At the r2SCAN meta-GGA level, the 57Fe Mössbauer spectrum of YFe2C2 [Fddd] shows a Fe Mössbauer shift δ (w.r.t. alpha-Fe) of -0.13 mm/s, a Fe quadrupole splitting of 0.49 mm/s, a main component V<sub>zz</sub> of the EFG tensor at Fe of 2.93 ×10²¹ V/m² and an EFG asymmetry (Fe) of 0.09.